Calculated properties

| compound | symmetry | functional | result |
|---|---|---|---|
| LuMnO3 | P63cm | vdW-DF-cx | unit cell volume (30 atoms) 351.9 Å³ |
| Zn4SiGe3As8 | #5 | PET-OMAD-S (machine-learned potential) | conventional cell volume 713.7 Å³; number of formula units Z 2 |
| FeNi4 | #65 | DFT (r2SCAN) | unit cell volume 215.6 Å³; number of formula units Z 4 |
| SiGe | #38 | GFN1-xTB (tight binding) | cell volume 369.1 Å³; number of formula units Z 8 |
| RuO2 | #136 | PET-OMAD-S (machine-learned potential) | cell volume 61.75 Å³; number of formula units Z 2 |
| W2AuAl5 | P4/mmm | EAM (force field) | unit-cell volume (Z = 1) 136.1 Å³ |
| TaMo | #65 | DFT-PBEsol | unit cell volume (Z = 2) 65.64 Å³ |
| K2AuBi | #63 | DFT-PBE | cell volume (16 atoms) 590.6 Å³ |